Simulation summary

Crystal	Symmetry	System	Method	Remark	Surface energy [J/m²]
CuZnTe2	I-42d	(111) surface	r²SCAN+rVV10	-	0.56
Cl9Cs3Nb2(0001) slab	No. 194	terminated by Cs over 3 Cl	r²SCAN+rVV10	-	0.18
Sr5As4	Cmce	(100) surface, ending in As over 2 Sr	r²SCAN+rVV10	-	0.82
S3Sb8Se9(0 1 2) slab	No. 2	terminated by SeS over 4 Sb	r²SCAN+rVV10	-	0.28
TaVC2	R-3m	(10-14) surface	GGA-PBEsol	-	1.68
Ga2SnTe(2 1 1) slab	No. 122	-	r²SCAN+rVV10	-	0.64
RuBeSi	Fdd2	(010) surface	r²SCAN	-	2.28
Nb5Si3(3 2 1) slab	No. 140	-	r²SCAN	-	2.47
Ca5In6Mg(1 0 0) slab	No. 71	terminated by Ca5In6Mg over Ca5In6Mg	r²SCAN	-	0.66
AlCuHg2S4(1 1 0) slab	No. 82	-	r²SCAN	-	0.54
AsRhSe(1 1 1) slab	No. 198	-	r²SCAN	may be polar	1.42
H2IrMg(1 0 1) slab	No. 123	-	GGA-PBEsol	-	1.20
Cs7Zn12InSe16	P1	(10-1) surface	r²SCAN+rVV10	-	0.43
Cs4Se7Si4Te3(1 1 0) slab	No. 9	-	r²SCAN+rVV10	-	0.21
BaMoO4(0 1 0) slab	No. 12	terminated by a half-occupied layer of O over Ba, Mo (out of MoO2), 2 O (out of MoO2), a half-occupied layer of O and Ba2Mo2O4	r²SCAN	-	0.33
Ru3W(20-21) slab	No. 194	-	r²SCAN	-	3.00
YbRh	Pm-3m	(110) surface, ending in YbRh over YbRh	r²SCAN	-	1.38
rutile MoO2	P42/mnm	(301) surface	r²SCAN+U+rVV10	-	1.77
LaRh2Si2	I4/mmm	(001) surface	r²SCAN	-	1.36
C14 Laves phase GdOs2(10-10) slab	-	slab thickness = 13.7 Å	r²SCAN	-	2.08
HfNb4Ti2(02-27) slab	No. 166	-	r²SCAN	-	2.06
BaMg2Sb2	P-3m1	(10-10) surface, ending in half a plane of Ba over MgSb	r²SCAN+rVV10	-	0.76
Al4Ti2Zr(1 0 0) slab	No. 139	terminated by 2 Al over ZrTi2	r²SCAN	-	2.04
BaNi2P4(1 0 1) slab	No. 66	nonmagnetic calculation	GGA-PBEsol	-	0.78
CHf2Zn(10-10) slab	No. 194	-	r²SCAN	-	1.64
InTe3(4 1 1) slab	No. 229	-	r²SCAN+rVV10	-	0.31
Sn3SbTe2	P-3m1	(12-32) surface	r²SCAN+rVV10	-	0.44
Bi4In2S9(01-11) slab	No. 165	-	r²SCAN+rVV10	perhaps lowered by a distortion	0.41
B2Cs5O10ScW(0 0 1) slab	No. 4	-	r²SCAN	-	0.19
NiPdSnTi(1 1 0) slab	No. 216	slab thickness = 11.0 Å	GGA-PBEsol	-	1.51
O4TaW(1 1 0) slab	No. 109	-	r²SCAN	-	1.47
AgAu2CuSn2(1 1 0) slab	No. 67	slab thickness = 8.0 Å	r²SCAN+SOC	doubtful: it includes the strain energy of another functional's geometry	0.65